* GdIrSi (Pnma, orthorhombic): DFT (r2SCAN) ⟨q_Bader⟩(Gd) 1.52 e, ⟨q_Bader⟩(Ir) -1.67 e, ⟨q_Bader⟩(Si) 0.15 e
* CaCu4Sb12 (Im-3): DFT (PBEsol) DOS within ~0.4 eV of E_F 0.413 states/eV per atom
* Br2K4O(100) surface (I4/mmm, tetragonal), film thickness 5.1 Å: hybrid DFT (HSE06) surface ionisation energy 3.45 eV
* CLa4STe2 (P2/m, monoclinic): r2SCAN+rVV10 electric field gradient V_zz at C 0.19 ×10²¹ V/m², EFG asymmetry (C) 0.40, electric field gradient V_zz at S -0.49 ×10²¹ V/m², EFG asymmetry (S) 0.38, absolute value of eQV_zz/h at the sulfur nucleus 0.819 MHz, highest nuclear quadrupole resonance frequency of sulfur 0.420 MHz
* V0.75Sc0.25Ni2Sn (Fm-3m, cubic), random mixed crystal: DFT (r2SCAN) mean magnitude of m_s(V) inside atomic spheres 1.03 μ_B
* IrPd7 (Fm-3m, cubic): DFT (PBEsol) lowest q = 0 optical phonon frequency ν_opt (minus sign if imaginary) 104.4 cm^-1
* B4VY(11-22) surface (P6/mmm, hexagonal): DFT (r2SCAN) WF 3.14 eV
* ordered In0.5Ga0.5N (Pmc21, orthorhombic), In monovacancy (VIn): r2SCAN with HSE06 band edges zero-phonon line energy E_ZPL for capture of an electron by the defect with charge +3 0.84 eV, relaxation energy for electron capture in charge state +3 0.46 eV, mean phonon energy ħω for electron capture at q = +3 65 meV, lower bound on the Huang–Rhys factor S for electron capture in charge state +3 7.0, classical activation energy for non-radiative electron capture by a centre of charge +3 0.08 eV
* glassy Ta0.52Ba0.19Ga0.17Ge0.12Ox: r2SCAN+rVV10 (remark: a learned potential made the glass) c_v (harmonic, 100 K) 0.150 J/g·K, c_v (harmonic, 150 K) 0.212 J/g·K, c_v (harmonic, 200 K) 0.260 J/g·K, c_v (harmonic, 250 K) 0.296 J/g·K, c_v (harmonic, 300 K) 0.323 J/g·K, c_v (harmonic, 400 K) 0.360 J/g·K
* IK2Na2O6 (C2/m, monoclinic): DFT (r2SCAN) net spin magnetisation including spin-orbit coupling 1.00 μB per formula unit
* Ca2ZrTiGe2O10 (P-1), (110) surface, ending in O over O, O, O and Ca2ZrTiGe2O2, from the bulk band edges: DFT (r2SCAN) surface electron affinity 3.74 eV
* C11H22INO2 (P21, monoclinic): r2SCAN+rVV10 DOS effective mass m_d* of the conduction band 1.4 m_0, 300 K effective density of conduction-band states N_C 4.2e+19 cm^-3, spacing of the two lowest CBs 0.28 eV, m_h* 8.9 m_0, valence-band density-of-states effective mass 9.8 m_0, N_v at 300 K 7.7e+20 cm^-3